DFT results

1. CoSiF6 (R-3), at 300 K: r²SCAN+U κL along a 5.3 W m⁻¹ K⁻¹, κL along b 5.3 W m⁻¹ K⁻¹, lattice thermal conductivity along the c axis 7.2 W m⁻¹ K⁻¹
2. Cu2CdSiTe2Se2 (Fmm2), at 300 K: r²SCAN+rVV10 κL along a 3.5 W m⁻¹ K⁻¹, κL along b 3.4 W m⁻¹ K⁻¹, lattice thermal conductivity along the c axis 2.8 W m⁻¹ K⁻¹
3. RuAsTe (P21/c), at 600 K: DFT (r2SCAN) κL 11 W m⁻¹ K⁻¹, phonon thermal conductivity of the isotopically pure crystal 11 W m⁻¹ K⁻¹, lattice thermal conductivity at a grain size of 100 nm 7.1 W m⁻¹ K⁻¹, lattice thermal diffusivity 5.4 mm²/s, heat capacity at constant volume (Cv) 2.04 MJ/(m³ K), Cv-weighted anharmonic phonon linewidth as % of frequency 0.48
4. MgZrO3 (R-3), at 300 K: DFT (r2SCAN) κL 8.8 W m⁻¹ K⁻¹, phonon thermal conductivity of the isotopically pure crystal 8.9 W m⁻¹ K⁻¹, lattice thermal conductivity at a grain size of 100 nm 5.2 W m⁻¹ K⁻¹, lattice thermal diffusivity 3.2 mm²/s, heat capacity at constant volume (Cv) 2.73 MJ/(m³ K), Cv-weighted anharmonic phonon linewidth as % of frequency 1.9
5. CaSn4Te5 (Immm), at 300 K: r²SCAN+rVV10 κL 1.3 W m⁻¹ K⁻¹, phonon thermal conductivity of the isotopically pure crystal 1.3 W m⁻¹ K⁻¹, lattice thermal conductivity at a grain size of 100 nm 1.2 W m⁻¹ K⁻¹, lattice thermal diffusivity 0.99 mm²/s, heat capacity at constant volume (Cv) 1.28 MJ/(m³ K), Cv-weighted anharmonic phonon linewidth as % of frequency 5.6
6. Mg2ZnN2 (I4/mmm), at 600 K: DFT (r2SCAN) κL 8.3 W m⁻¹ K⁻¹, phonon thermal conductivity of the isotopically pure crystal 8.6 W m⁻¹ K⁻¹, lattice thermal conductivity at a grain size of 100 nm 6.1 W m⁻¹ K⁻¹, lattice thermal diffusivity 2.6 mm²/s, heat capacity at constant volume (Cv) 3.25 MJ/(m³ K), Cv-weighted anharmonic phonon linewidth as % of frequency 3.5
7. AgBi2O4 (P4/ncc), at 300 K: DFT (r2SCAN) κL along a 3.5 W m⁻¹ K⁻¹, κL along b 3.5 W m⁻¹ K⁻¹, lattice thermal conductivity along the c axis 4.9 W m⁻¹ K⁻¹
8. Zn2MnSbO6 (P1), at 600 K: r²SCAN+U κL along a 3.3 W m⁻¹ K⁻¹, κL along b 3.0 W m⁻¹ K⁻¹, lattice thermal conductivity along the c axis 3.2 W m⁻¹ K⁻¹
9. CeVO4Cl (C2/m), at 600 K: DFT (r2SCAN) κL 1.6 W m⁻¹ K⁻¹, phonon thermal conductivity of the isotopically pure crystal 1.6 W m⁻¹ K⁻¹, lattice thermal conductivity at a grain size of 100 nm 1.5 W m⁻¹ K⁻¹, lattice thermal diffusivity 0.71 mm²/s, heat capacity at constant volume (Cv) 2.32 MJ/(m³ K), Cv-weighted anharmonic phonon linewidth as % of frequency 7.8
10. Co3B7O13I (R3c), at 300 K: r²SCAN+U κL along a 5.8 W m⁻¹ K⁻¹, κL along b 5.8 W m⁻¹ K⁻¹, lattice thermal conductivity along the c axis 8.0 W m⁻¹ K⁻¹
11. In2SnS (I-42d), at 300 K: r²SCAN+rVV10 κL 4.3 W m⁻¹ K⁻¹, phonon thermal conductivity of the isotopically pure crystal 4.4 W m⁻¹ K⁻¹, lattice thermal conductivity at a grain size of 100 nm 2.3 W m⁻¹ K⁻¹, lattice thermal diffusivity 3.3 mm²/s, heat capacity at constant volume (Cv) 1.30 MJ/(m³ K), Cv-weighted anharmonic phonon linewidth as % of frequency 1.8
12. SrV2(P2O7)2 (P-1), at 300 K: r²SCAN+U κL 2.7 W m⁻¹ K⁻¹, phonon thermal conductivity of the isotopically pure crystal 2.7 W m⁻¹ K⁻¹, lattice thermal conductivity at a grain size of 100 nm 2.4 W m⁻¹ K⁻¹, lattice thermal diffusivity 1.3 mm²/s, heat capacity at constant volume (Cv) 2.15 MJ/(m³ K), Cv-weighted anharmonic phonon linewidth as % of frequency 2.2
13. monoclinic Gd2MoO6, at 300 K: DFT (r2SCAN) κL along a 2.4 W m⁻¹ K⁻¹, κL along b 2.3 W m⁻¹ K⁻¹, lattice thermal conductivity along the c axis 3.1 W m⁻¹ K⁻¹
14. Y2CuZnAs2O2 (P-4m2), at 600 K: DFT (r2SCAN) (remark: metallic, and in good metals electrons carry most of the heat; the lattice part leaves out scattering by electrons, so may be too high) κL 2.1 W m⁻¹ K⁻¹, phonon thermal conductivity of the isotopically pure crystal 2.1 W m⁻¹ K⁻¹, lattice thermal conductivity at a grain size of 100 nm 1.9 W m⁻¹ K⁻¹, lattice thermal diffusivity 0.90 mm²/s, heat capacity at constant volume (Cv) 2.38 MJ/(m³ K), Cv-weighted anharmonic phonon linewidth as % of frequency 7.3
15. α-CaCr2O4, at 600 K: r²SCAN+U κL along a 11 W m⁻¹ K⁻¹, κL along b 5.1 W m⁻¹ K⁻¹, lattice thermal conductivity along the c axis 10 W m⁻¹ K⁻¹
16. CaSc2TiO6 (R3), at 600 K: DFT (r2SCAN) κL along a 4.0 W m⁻¹ K⁻¹, κL along b 4.0 W m⁻¹ K⁻¹, lattice thermal conductivity along the c axis 3.6 W m⁻¹ K⁻¹
17. 9R-CsNiF3, at 300 K: r²SCAN+U κL along a 1.9 W m⁻¹ K⁻¹, κL along b 1.9 W m⁻¹ K⁻¹, lattice thermal conductivity along the c axis 2.5 W m⁻¹ K⁻¹
18. V2B3 (Cmcm), at 600 K: DFT (r2SCAN) (remark: metallic, and in good metals electrons carry most of the heat; by r2SCAN, their part is 56 W/(m K) at 300 K; the lattice part leaves out scattering by electrons, so may be too high) κL 39 W m⁻¹ K⁻¹, phonon thermal conductivity of the isotopically pure crystal 40 W m⁻¹ K⁻¹, lattice thermal conductivity at a grain size of 100 nm 19 W m⁻¹ K⁻¹, lattice thermal diffusivity 8.9 mm²/s, heat capacity at constant volume (Cv) 4.37 MJ/(m³ K), Cv-weighted anharmonic phonon linewidth as % of frequency 1.0
19. indium beta-alumina (InAl11O17), at 600 K: DFT (r2SCAN) κL 3.8 W m⁻¹ K⁻¹, phonon thermal conductivity of the isotopically pure crystal 3.8 W m⁻¹ K⁻¹, lattice thermal conductivity at a grain size of 100 nm 3.5 W m⁻¹ K⁻¹, lattice thermal diffusivity 1.1 mm²/s, heat capacity at constant volume (Cv) 3.42 MJ/(m³ K), Cv-weighted anharmonic phonon linewidth as % of frequency 3.4
20. SrCaSn2O6 (Pmc2_1), at 300 K: DFT (r2SCAN) κL 4.9 W m⁻¹ K⁻¹, phonon thermal conductivity of the isotopically pure crystal 5.0 W m⁻¹ K⁻¹, lattice thermal conductivity at a grain size of 100 nm 3.5 W m⁻¹ K⁻¹, lattice thermal diffusivity 1.9 mm²/s, heat capacity at constant volume (Cv) 2.58 MJ/(m³ K), Cv-weighted anharmonic phonon linewidth as % of frequency 2.3
21. Gd2Hf2O7 (C2/m), at 600 K: DFT (r2SCAN) κL along a 3.1 W m⁻¹ K⁻¹, κL along b 2.6 W m⁻¹ K⁻¹, lattice thermal conductivity along the c axis 2.9 W m⁻¹ K⁻¹
22. Cu3VTe3Se (R3m), at 300 K: DFT (r2SCAN) κL along a 6.0 W m⁻¹ K⁻¹, κL along b 6.0 W m⁻¹ K⁻¹, lattice thermal conductivity along the c axis 6.1 W m⁻¹ K⁻¹
23. α-Fe6Ga5, at 300 K: DFT (r2SCAN) (remark: metallic, and in good metals electrons carry most of the heat; the lattice part leaves out scattering by electrons, so may be too high) κL 2.3 W m⁻¹ K⁻¹, phonon thermal conductivity of the isotopically pure crystal 2.3 W m⁻¹ K⁻¹, lattice thermal conductivity at a grain size of 100 nm 1.9 W m⁻¹ K⁻¹, lattice thermal diffusivity 0.78 mm²/s, heat capacity at constant volume (Cv) 2.94 MJ/(m³ K), Cv-weighted anharmonic phonon linewidth as % of frequency 2.3
24. Fe2InSnO6 (P1), at 600 K: r²SCAN+U κL along a 4.0 W m⁻¹ K⁻¹, κL along b 4.2 W m⁻¹ K⁻¹, lattice thermal conductivity along the c axis 4.0 W m⁻¹ K⁻¹
25. InAlP2 (P-4m2), at 600 K: DFT (r2SCAN) κL along a 18 W m⁻¹ K⁻¹, κL along b 18 W m⁻¹ K⁻¹, lattice thermal conductivity along the c axis 12 W m⁻¹ K⁻¹
26. Ta2VO6 (C2/m), at 300 K: r²SCAN+U κL along a 5.4 W m⁻¹ K⁻¹, κL along b 6.5 W m⁻¹ K⁻¹, lattice thermal conductivity along the c axis 4.2 W m⁻¹ K⁻¹
27. SrCaCrF7 (Pnma), at 300 K: r²SCAN+U κL 1.4 W m⁻¹ K⁻¹, phonon thermal conductivity of the isotopically pure crystal 1.4 W m⁻¹ K⁻¹, lattice thermal conductivity at a grain size of 100 nm 1.3 W m⁻¹ K⁻¹, lattice thermal diffusivity 0.56 mm²/s, heat capacity at constant volume (Cv) 2.47 MJ/(m³ K), Cv-weighted anharmonic phonon linewidth as % of frequency 4.9
28. Cd2Sn2As3P (C2), at 300 K: r²SCAN+rVV10 κL 8.2 W m⁻¹ K⁻¹, phonon thermal conductivity of the isotopically pure crystal 8.4 W m⁻¹ K⁻¹, lattice thermal conductivity at a grain size of 100 nm 3.2 W m⁻¹ K⁻¹, lattice thermal diffusivity 5.8 mm²/s, heat capacity at constant volume (Cv) 1.43 MJ/(m³ K), Cv-weighted anharmonic phonon linewidth as % of frequency 1.3
29. Ca2NbWO6 (P21/c), at 300 K: r²SCAN+U κL along a 5.3 W m⁻¹ K⁻¹, κL along b 5.2 W m⁻¹ K⁻¹, lattice thermal conductivity along the c axis 5.2 W m⁻¹ K⁻¹
30. Tb2Cu(SO4)2(TeO3)2 (P-1), at 600 K: DFT (r2SCAN) κL along a 1.6 W m⁻¹ K⁻¹, κL along b 1.1 W m⁻¹ K⁻¹, lattice thermal conductivity along the c axis 1.2 W m⁻¹ K⁻¹
31. Cu2CdGeTe2Se2 (C2), at 300 K: r²SCAN+rVV10 κL along a 3.6 W m⁻¹ K⁻¹, κL along b 3.8 W m⁻¹ K⁻¹, lattice thermal conductivity along the c axis 4.0 W m⁻¹ K⁻¹
32. monoclinic MnGeO3, at 600 K: r²SCAN+U κL 2.9 W m⁻¹ K⁻¹, phonon thermal conductivity of the isotopically pure crystal 3.0 W m⁻¹ K⁻¹, lattice thermal conductivity at a grain size of 100 nm 2.4 W m⁻¹ K⁻¹, lattice thermal diffusivity 0.92 mm²/s, heat capacity at constant volume (Cv) 3.19 MJ/(m³ K), Cv-weighted anharmonic phonon linewidth as % of frequency 4.5